Calculated properties

compound, space group, case, functional, remark, result
rock-salt CdO, -, "(110) biaxial strain, ε = -2.25%", MS2, -, density of states N(E) averaged over approximately EF ± 0.2 eV 0.151 states/eV per atom; mean carrier speed at the Fermi energy 2.274 10⁵ m/s; strain energy 8.316 meV/atom; mean in-plane normal stress in the tension-positive convention -4.652 GPa
PtRh4Ti5, #123, -, OFR2, -, density of states N(E) averaged over approximately EF ± 0.2 eV 1.150 states/eV per atom
RuPt5, #65, at the lattice parameters of RuIr5, OFR2, -, density of states N(E) averaged over approximately EF ± 0.2 eV 1.425 states/eV per atom
TaV6, I4/mmm, on the lattice of TaNb6, HISS, doubtful: this method may have relaxed the cell to another structure than the given one, density of states N(E) averaged over approximately EF ± 0.2 eV 0.789 states/eV per atom
Ni3Rh, #221, -, PBEsol, -, density of states N(E) averaged over approximately EF ± 0.2 eV 1.706 states/eV per atom; mean carrier speed at the Fermi energy 2.382 10⁵ m/s; spin polarization P close to the Fermi level -44.45 %; Hill shear modulus 105.5 GPa; Hill-averaged Young's modulus 275.3 GPa; elastic modulus C11 319.7 GPa
WRu3, Cmmm, on the lattice of WMo3, PBEsol, -, density of states N(E) averaged over approximately EF ± 0.2 eV 1.856 states/eV per atom; mean carrier speed at the Fermi energy 2.653 10⁵ m/s; polarization-averaged intraband plasma energy 5.883 eV; ρ0λ averaged over transport directions 5.550 10⁻¹⁶ Ω m²
PbHgSe2, Amm2, at 4 GPa, LDA, -, density of states N(E) averaged over approximately EF ± 0.2 eV 0.309 states/eV per atom; mean carrier speed at the Fermi energy 4.654 10⁵ m/s
ScNi2, Fd-3m, "+2% uniaxial strain along [001], other dimensions held", r2SCAN+rVV10, -, density of states N(E) averaged over approximately EF ± 0.2 eV 0.703 states/eV per atom; strain energy 3.622 meV/atom; uniaxial stress (tension positive) 4.334 GPa
TiSnS2Se2, P-3m1, -, r2SCAN+rVV10, -, density of states N(E) averaged over approximately EF ± 0.2 eV 0.094 states/eV per atom
TiCoSi, #186, -, AM05, -, density of states N(E) averaged over approximately EF ± 0.2 eV 0.950 states/eV per atom
L12 NbCo3, -, -, WC, -, density of states N(E) averaged over approximately EF ± 0.2 eV 0.970 states/eV per atom; mean carrier speed at the Fermi energy 2.642 10⁵ m/s
Fe7Pd2, P-3m1, -, LDA, -, density of states N(E) averaged over approximately EF ± 0.2 eV 1.026 states/eV per atom; spin polarization P close to the Fermi level -61.73 %; largest local magnetic moment (spin contribution) 2.695 μ_B
Ga3BP2Sb2, #8, under +4.5% shear between [100] and [010], SG4, -, density of states N(E) averaged over approximately EF ± 0.2 eV 0.066 states/eV per atom
CeNi2P2(1 0 0) slab, #139, thickness t = 3.9 Å, r²SCAN, -, density of states N(E) averaged over approximately EF ± 0.2 eV 0.655 states/eV per atom; spin polarization P close to the Fermi level 39.68 %; largest local magnetic moment (spin contribution) 1.060 μ_B
W2AgRh, Pmm2, on the lattice of W2IrRh, HSE06, -, density of states N(E) averaged over approximately EF ± 0.2 eV 0.468 states/eV per atom; mean carrier speed at the Fermi energy 5.342 10⁵ m/s
Fe7Pt, Pmmm, -, vdW-DF-C09, -, density of states N(E) averaged over approximately EF ± 0.2 eV 0.869 states/eV per atom; spin polarization P close to the Fermi level -1.83 %; largest local magnetic moment (spin contribution) 2.670 μ_B